Calculated properties

compound; space group; system; functional; remark; result
Cr3C2 (chrome carbide); Cmcm; (110) surface plane, d_slab = 5.3 Å; PBEsol+DMFT; -; "maximum PM-phase persistent d-shell moment 0.600 Bohr magnetons; largest equal-time local magnetic moment of any d shell 2.079 Bohr magnetons; quasiparticle mass renormalisation 1.423"
Mn3Sb2; R-3m; (10-11) surface plane, d_slab = 9.0 Å; PBEsol+DMFT; -; "maximum PM-phase persistent d-shell moment 3.227 Bohr magnetons; largest equal-time local magnetic moment of any d shell 3.446 Bohr magnetons"
Ta2VSi2; P4/mbm; -; PBEsol+DMFT; -; "maximum PM-phase persistent d-shell moment 0.377 Bohr magnetons; largest equal-time local magnetic moment of any d shell 1.867 Bohr magnetons; quasiparticle mass renormalisation 1.222"
MgMnCoPt; P-42m; (100)-plane biaxial strain: -1%; PBEsol+DMFT; -; "maximum PM-phase persistent d-shell moment 3.690 Bohr magnetons; largest equal-time local magnetic moment of any d shell 3.817 Bohr magnetons"
Ni6Cu2Zn; Fmmm; -; PBEsol+DMFT; -; "maximum PM-phase persistent d-shell moment 0.246 Bohr magnetons; largest equal-time local magnetic moment of any d shell 1.008 Bohr magnetons; quasiparticle mass renormalisation 2.030"
Ba3FeSn2O9; P-3m1; +0.8% axial strain in the [11-20] direction; PBEsol+DMFT; -; "maximum PM-phase persistent d-shell moment 3.900 Bohr magnetons; largest equal-time local magnetic moment of any d shell 4.042 Bohr magnetons"
SrPd4O8; R-3m; (0001)-plane biaxial strain: +1.5%; PBEsol+DMFT; -; "maximum PM-phase persistent d-shell moment 1.495 Bohr magnetons; largest equal-time local magnetic moment of any d shell 1.626 Bohr magnetons"
CrTeSe4; P2/m; -; PBEsol+DMFT; -; "maximum PM-phase persistent d-shell moment 2.898 Bohr magnetons; largest equal-time local magnetic moment of any d shell 3.206 Bohr magnetons"
KMnSbCl6; P312; -; PBEsol+DMFT; -; "maximum PM-phase persistent d-shell moment 4.870 Bohr magnetons; largest equal-time local magnetic moment of any d shell 4.883 Bohr magnetons"
Pb2RuTaO6; P4/mmm; (110)-plane biaxial strain: -1%; PBEsol+DMFT; -; "maximum PM-phase persistent d-shell moment 0.538 Bohr magnetons; largest equal-time local magnetic moment of any d shell 1.351 Bohr magnetons; quasiparticle mass renormalisation 1.812"
Fe2MnNi; Fm-3m; -; PBEsol+DMFT; -; "maximum PM-phase persistent d-shell moment 2.765 Bohr magnetons; largest equal-time local magnetic moment of any d shell 3.194 Bohr magnetons"
Mg2Ni3As; P63/mmc; Ag substituting for Mg, 1 in 12; PBEsol+DMFT; -; "maximum PM-phase persistent d-shell moment 0.092 Bohr magnetons; largest equal-time local magnetic moment of any d shell 0.960 Bohr magnetons"
TaMoCN; Pmn21; in the unit cell of TaNbCN; PBEsol+DMFT; -; "maximum PM-phase persistent d-shell moment 0.073 Bohr magnetons; largest equal-time local magnetic moment of any d shell 1.724 Bohr magnetons; quasiparticle mass renormalisation 1.049"
MnFe3Co; Imm2; -; PBEsol+DMFT; -; "maximum PM-phase persistent d-shell moment 0.815 Bohr magnetons; largest equal-time local magnetic moment of any d shell 2.205 Bohr magnetons; quasiparticle mass renormalisation 1.964"
orthorhombic copper germanate; Pmma; -0.5% axial strain in the [010] direction; PBEsol+DMFT; not the ground state; "maximum PM-phase persistent d-shell moment 0.860 Bohr magnetons; largest equal-time local magnetic moment of any d shell 0.940 Bohr magnetons"
Heusler MnPd2In; -; (001)-plane biaxial strain: -1.5%; PBEsol+DMFT; -; "maximum PM-phase persistent d-shell moment 4.008 Bohr magnetons; largest equal-time local magnetic moment of any d shell 4.086 Bohr magnetons"
Ta3Co7MoAl; P3m1; -; PBEsol+DMFT; -; "maximum PM-phase persistent d-shell moment 0.303 Bohr magnetons; largest equal-time local magnetic moment of any d shell 1.751 Bohr magnetons; quasiparticle mass renormalisation 1.387"
SrFe2PAs; I4mm; Ga substitutional on As, 1/5 substitution; PBEsol+DMFT; -; "maximum PM-phase persistent d-shell moment 0.339 Bohr magnetons; largest equal-time local magnetic moment of any d shell 1.751 Bohr magnetons"
Rb4CuSi2O7; P-1; neutral O vacancy (site 3 of 4), 28-atom cell; PBEsol+DMFT; -; "maximum PM-phase persistent d-shell moment 0.843 Bohr magnetons; largest equal-time local magnetic moment of any d shell 0.938 Bohr magnetons"
MnSn2 (manganese distannide); I4/mcm; +2.4% (110) biaxial strain, out-of-plane dimension fixed; PBEsol+DMFT; -; "maximum PM-phase persistent d-shell moment 3.256 Bohr magnetons; largest equal-time local magnetic moment of any d shell 3.464 Bohr magnetons"
chalcopyrite cadmium germanium arsenide; -; Cr substitutional on Ge, 12.5% Cr-doped; PBEsol+DMFT; -; "maximum PM-phase persistent d-shell moment 2.729 Bohr magnetons; largest equal-time local magnetic moment of any d shell 3.111 Bohr magnetons"
TiZnAl; P-6m2; -; PBEsol+DMFT; -; "maximum PM-phase persistent d-shell moment 0.172 Bohr magnetons; largest equal-time local magnetic moment of any d shell 1.715 Bohr magnetons; quasiparticle mass renormalisation 1.205"
CrAlS3; Cmc21; -; PBEsol+DMFT; -; "maximum PM-phase persistent d-shell moment 3.130 Bohr magnetons; largest equal-time local magnetic moment of any d shell 3.332 Bohr magnetons"
CrRu2Pb; R-3m; in the unit cell of CrRu2Sn; PBEsol+DMFT; -; "maximum PM-phase persistent d-shell moment 2.721 Bohr magnetons; largest equal-time local magnetic moment of any d shell 3.098 Bohr magnetons"